DFT results

- film of Si3Ge(110) [diamond structure (100)] on Cu2HgGeS4(001): r2SCAN+rVV10 ideal work of separation (W_sep) 1.57 J/m2, d_min (film–substrate) 2.15 Å, interface dipole 0.0117 eV
- film of Pt(100) on Cs2P3(111): r2SCAN+rVV10 (remark: this method failed a lab check: work of separation) ideal work of separation (W_sep) 1.79 J/m2
- Cu3Au(111) on WSi2(101) (molybdenum disilicide structure): r2SCAN+rVV10 separation work 2.92 J/m2, adhesion energy W_ad (capped at twice the metal's surface energy) 2.92 J/m2, Young's contact angle 38 °, interfacial distance 1.77 Å
- bilayer of RuOCl2: r2SCAN+rVV10 work of adhesion (W_ad) 0.270 J/m2, shear stiffness K_s 32.9 GPa/nm, vertical gap between the layers' outermost atomic centres 2.43 Å
- film of Ta2B(001) on PrOBr(001): r2SCAN+rVV10 (remark: this method failed a lab check: work of separation) ideal work of separation (W_sep) 0.74 J/m2
- Pm-3n Nb3Pt(110) on I4/mmm SrGa4(103): r2SCAN+rVV10 ideal work of separation (W_sep) 3.15 J/m2, d_min (film–substrate) 2.55 Å, contact potential V_c -0.07 eV
- film of SrCO3(001) on hexagonal MoTe2(0001): r2SCAN+rVV10 ideal work of separation (W_sep) 0.296 J/m2, d_min (film–substrate) 3.21 Å, interface dipole -0.395 eV
- film of Al(110) on NbFeSb(110): r2SCAN+rVV10 (remark: this method failed a lab check: work of separation) ideal work of separation (W_sep) 2.36 J/m2
- film of LaPd3(100) on Ta(100): r2SCAN+rVV10 ideal work of separation (W_sep) 4.79 J/m2, d_min (film–substrate) 2.57 Å, contact potential V_c 0.877 eV
- Ag(111) on TaN(10−11) (ε-TaN structure): r2SCAN+rVV10 separation work 2.03 J/m2, adhesion energy W_ad (capped at twice the metal's surface energy) 2.03 J/m2, Young's contact angle 50.5 °, interfacial distance 1.88 Å
- film of rhombohedral GeTe(11-20) on Ba2SnO4(001): r2SCAN+rVV10 ideal work of separation (W_sep) 0.59 J/m2, d_min (film–substrate) 1.86 Å, interface dipole 2.84 eV
- film of Pr2O2S(01-11) on Cu2ZnSiS4(110): r2SCAN+rVV10 ideal work of separation (W_sep) 0.67 J/m2, d_min (film–substrate) 1.95 Å, interface dipole -1.15 eV
- film of ScPtSb(110) on Zr3GeO8(101): r2SCAN+rVV10 ideal work of separation (W_sep) 1.75 J/m2, d_min (film–substrate) 1.93 Å, interface dipole 0.676 eV
- film of PtSi(100) on Ta(110): r2SCAN+rVV10 ideal work of separation (W_sep) 4.15 J/m2, d_min (film–substrate) 2.40 Å, contact potential V_c 0.128 eV
- film of MoSi2(001) on ScNiBi(100): r2SCAN+rVV10 (remark: this method failed a lab check: work of separation) ideal work of separation (W_sep) 2.67 J/m2
- I41/a CaWO4(001) on P63mc CdSe(11-20): r2SCAN+rVV10 ideal work of separation (W_sep) 0.519 J/m2, d_min (film–substrate) 2.39 Å, interface dipole -0.366 eV